Calculated properties

formula  symmetry  functional  result
LaPdP  P-6m2, #187  DFT-r2SCAN  N_5d(E_F) of La in states/(eV·La atom) 0.45; N_4f(E_F) of La in states/(eV·La atom) 0.047; N_4d(E_F) of Pd in states/(eV·Pd atom) 0.050; N_3p(E_F) of P in states/(eV·P atom) 0.091
RuRhIn2  Fm-3m, #225  DFT-r2SCAN  N_4d(E_F) of Ru in states/(eV·Ru atom) 0.67; N_4d(E_F) of Rh in states/(eV·Rh atom) 0.32; N_5s(E_F) of In in states/(eV·In atom) 0.007; N_5p(E_F) of In in states/(eV·In atom) 0.098
La6Zn23Ge  Fm-3m  DFT-r2SCAN  N_5d(E_F) of La in states/(eV·La atom) 0.85; N_4f(E_F) of La in states/(eV·La atom) 0.081; N_3d(E_F) of Zn in states/(eV·Zn atom) 0.007; N_4s(E_F) of Ge in states/(eV·Ge atom) 0.007; N_4p(E_F) of Ge in states/(eV·Ge atom) 0.39
Zr2Ni3Si4  Cmce, #64  DFT-r2SCAN  N_4d(E_F) of Zr in states/(eV·Zr atom) 0.58; N_3d(E_F) of Ni in states/(eV·Ni atom) 0.37; N_3p(E_F) of Si in states/(eV·Si atom) 0.15
CaIrGa3Al  Pmma, #51  DFT-r2SCAN  N_3d(E_F) of Ca in states/(eV·Ca atom) 0.16; N_5d(E_F) of Ir in states/(eV·Ir atom) 0.20; N_4s(E_F) of Ga in states/(eV·Ga atom) 0.025; N_4p(E_F) of Ga in states/(eV·Ga atom) 0.19; N_3p(E_F) of Al in states/(eV·Al atom) 0.16
Ti3CuZn12  P4/mmm, #123  DFT-r2SCAN  N_3d(E_F) of Ti in states/(eV·Ti atom) 1.54; N_3d(E_F) of Cu in states/(eV·Cu atom) 0.063; N_3d(E_F) of Zn in states/(eV·Zn atom) 0.012
CrN  P63/mmc  DFT-r2SCAN  N_3d(E_F) of Cr in states/(eV·Cr atom) 0.19; N_2p(E_F) of N in states/(eV·N atom) 0.035
TaMoN  P4/nmm  DFT-r2SCAN  N_5d(E_F) of Ta in states/(eV·Ta atom) 0.31; N_4d(E_F) of Mo in states/(eV·Mo atom) 0.31; N_2p(E_F) of N in states/(eV·N atom) 0.048
ScTiCo  P-62m, #189  DFT-r2SCAN  N_3d(E_F) of Sc in states/(eV·Sc atom) 0.85; N_3d(E_F) of Ti in states/(eV·Ti atom) 1.29; N_3d(E_F) of Co in states/(eV·Co atom) 0.57
HfZr3Ge2C2  P3m1  DFT-r2SCAN  N_5d(E_F) of Hf in states/(eV·Hf atom) 0.45; N_4d(E_F) of Zr in states/(eV·Zr atom) 0.60; N_4s(E_F) of Ge in states/(eV·Ge atom) 0.012; N_4p(E_F) of Ge in states/(eV·Ge atom) 0.26; N_2p(E_F) of C in states/(eV·C atom) 0.052
Nb4MoRh5  Pmmm, #47  DFT-r2SCAN  N_4d(E_F) of Nb in states/(eV·Nb atom) 1.01; N_4d(E_F) of Mo in states/(eV·Mo atom) 0.88; N_4d(E_F) of Rh in states/(eV·Rh atom) 0.44
NbRhIn  Immm  DFT-r2SCAN  N_4d(E_F) of Nb in states/(eV·Nb atom) 0.71; N_4d(E_F) of Rh in states/(eV·Rh atom) 0.26; N_5s(E_F) of In in states/(eV·In atom) 0.014; N_5p(E_F) of In in states/(eV·In atom) 0.14
SrAgAu2Ge  Imm2, #44  DFT-r2SCAN  N_4d(E_F) of Sr in states/(eV·Sr atom) 0.38; N_4d(E_F) of Ag in states/(eV·Ag atom) 0.070; N_5d(E_F) of Au in states/(eV·Au atom) 0.11; N_4s(E_F) of Ge in states/(eV·Ge atom) 0.055; N_4p(E_F) of Ge in states/(eV·Ge atom) 0.75
Ba3Au4Bi2  C2/m  r2SCAN+rVV10  N_5d(E_F) of Ba in states/(eV·Ba atom) 0.26; N_5d(E_F) of Au in states/(eV·Au atom) 0.098; N_6s(E_F) of Bi in states/(eV·Bi atom) 0.013; N_6p(E_F) of Bi in states/(eV·Bi atom) 0.59
Sc2Cu2Ga  P4/mbm  DFT-r2SCAN  N_3d(E_F) of Sc in states/(eV·Sc atom) 1.04; N_3d(E_F) of Cu in states/(eV·Cu atom) 0.10; N_4s(E_F) of Ga in states/(eV·Ga atom) 0.021; N_4p(E_F) of Ga in states/(eV·Ga atom) 0.42
Nb6Cr5Al  Immm, #71  DFT-r2SCAN  N_4d(E_F) of Nb in states/(eV·Nb atom) 0.49; N_3d(E_F) of Cr in states/(eV·Cr atom) 0.95; N_3p(E_F) of Al in states/(eV·Al atom) 0.29
La4BiPTe2  P2/m, #10  r2SCAN+rVV10  N_5d(E_F) of La in states/(eV·La atom) 0.71; N_4f(E_F) of La in states/(eV·La atom) 0.11; N_6s(E_F) of Bi in states/(eV·Bi atom) 0.002; N_6p(E_F) of Bi in states/(eV·Bi atom) 0.099; N_3p(E_F) of P in states/(eV·P atom) 0.052; N_5s(E_F) of Te in states/(eV·Te atom) 0.003
nickel monoboride  P212121, #19  DFT-r2SCAN  N_3d(E_F) of Ni in states/(eV·Ni atom) 0.54; N_2p(E_F) of B in states/(eV·B atom) 0.24
BaMg5Ga3  Cmcm, #63  DFT-r2SCAN  N_5d(E_F) of Ba in states/(eV·Ba atom) 0.46; N_4s(E_F) of Ga in states/(eV·Ga atom) 0.036; N_4p(E_F) of Ga in states/(eV·Ga atom) 0.80
MgRhGa2  Cmcm, #63  DFT-r2SCAN  N_4d(E_F) of Rh in states/(eV·Rh atom) 0.40; N_4s(E_F) of Ga in states/(eV·Ga atom) 0.037; N_4p(E_F) of Ga in states/(eV·Ga atom) 0.37
Y4Pt3Ag  R-3m, #166  DFT-r2SCAN  N_4d(E_F) of Y in states/(eV·Y atom) 0.62; N_5d(E_F) of Pt in states/(eV·Pt atom) 0.23; N_4d(E_F) of Ag in states/(eV·Ag atom) 0.053
Cs3TlMn2Br9  P-3m1, #164  r2SCAN+U+rVV10  N_6s(E_F) of Tl in states/(eV·Tl atom) 0.82; N_6p(E_F) of Tl in states/(eV·Tl atom) 0.003; N_3d(E_F) of Mn in states/(eV·Mn atom) 0.092; N_4p(E_F) of Br in states/(eV·Br atom) 0.13
HoNiSb2  P4/nmm, #129  DFT-r2SCAN  N_5d(E_F) of Ho in states/(eV·Ho atom) 0.49; N_3d(E_F) of Ni in states/(eV·Ni atom) 0.76; N_5s(E_F) of Sb in states/(eV·Sb atom) 0.031; N_5p(E_F) of Sb in states/(eV·Sb atom) 0.37
Ca2Pd4Sb3  Cmce  DFT-r2SCAN  N_3d(E_F) of Ca in states/(eV·Ca atom) 0.19; N_4d(E_F) of Pd in states/(eV·Pd atom) 0.20; N_5s(E_F) of Sb in states/(eV·Sb atom) 0.043; N_5p(E_F) of Sb in states/(eV·Sb atom) 0.37
La2Pd4Sn3  Cmce, #64  DFT-r2SCAN  N_5d(E_F) of La in states/(eV·La atom) 0.52; N_4f(E_F) of La in states/(eV·La atom) 0.058; N_4d(E_F) of Pd in states/(eV·Pd atom) 0.17; N_5s(E_F) of Sn in states/(eV·Sn atom) 0.035; N_5p(E_F) of Sn in states/(eV·Sn atom) 0.32
Ca2RhAg  Fm-3m  DFT-r2SCAN  N_3d(E_F) of Ca in states/(eV·Ca atom) 0.21; N_4d(E_F) of Rh in states/(eV·Rh atom) 0.34; N_4d(E_F) of Ag in states/(eV·Ag atom) 0.025
BaLaRu2Ge2  P4mm, #99  DFT-r2SCAN  N_5d(E_F) of Ba in states/(eV·Ba atom) 1.10; N_5d(E_F) of La in states/(eV·La atom) 0.78; N_4f(E_F) of La in states/(eV·La atom) 0.045; N_4d(E_F) of Ru in states/(eV·Ru atom) 0.42; N_4s(E_F) of Ge in states/(eV·Ge atom) 0.019; N_4p(E_F) of Ge in states/(eV·Ge atom) 0.23
NbAuGa2  P4/mmm, #123  DFT-r2SCAN  N_4d(E_F) of Nb in states/(eV·Nb atom) 0.65; N_5d(E_F) of Au in states/(eV·Au atom) 0.067; N_4s(E_F) of Ga in states/(eV·Ga atom) 0.041; N_4p(E_F) of Ga in states/(eV·Ga atom) 0.11
Sc3HfC2Se2  P3m1, #156  DFT-r2SCAN  N_3d(E_F) of Sc in states/(eV·Sc atom) 0.51; N_5d(E_F) of Hf in states/(eV·Hf atom) 0.52; N_2p(E_F) of C in states/(eV·C atom) 0.053; N_4p(E_F) of Se in states/(eV·Se atom) 0.051
La6Bi3TeSe2  C2/m, #12  r2SCAN+rVV10  N_5d(E_F) of La in states/(eV·La atom) 0.63; N_4f(E_F) of La in states/(eV·La atom) 0.13; N_6s(E_F) of Bi in states/(eV·Bi atom) 0.002; N_6p(E_F) of Bi in states/(eV·Bi atom) 0.10; N_5s(E_F) of Te in states/(eV·Te atom) 0.005; N_5p(E_F) of Te in states/(eV·Te atom) 0.061
Zr3FeAl3Ge2  P-62m, #189  DFT-r2SCAN  N_4d(E_F) of Zr in states/(eV·Zr atom) 0.79; N_3d(E_F) of Fe in states/(eV·Fe atom) 0.83; N_3p(E_F) of Al in states/(eV·Al atom) 0.14; N_4s(E_F) of Ge in states/(eV·Ge atom) 0.006; N_4p(E_F) of Ge in states/(eV·Ge atom) 0.096
Ta5Al4  P63/mcm  DFT-r2SCAN  N_5d(E_F) of Ta in states/(eV·Ta atom) 0.48; N_3p(E_F) of Al in states/(eV·Al atom) 0.098